With PBE+U, we obtain for Na2CrV3O8 (space group P1) a magnetic moment of 0.00 μB/formula unit.
With r2SCAN+U, we obtain for the strontium manganese titanium oxide Sr4MnTi3O12 (space group R-3m, no. 166) a total spin moment of 0.00 μB/formula unit.
With DFT-r2SCAN, we obtain for Ba2Ni3Ir5 intermetallic (space group Pmc21, no. 26) (remark: the magnetic order is undecided) a magnetic moment per formula unit of 1.10 μB.
Calculations on FeCoPdNi (space group Pmmm) with r2SCAN+rVV10 (remark: another spin order may be lower) yield a magnetic moment of 5.85 μB/formula unit.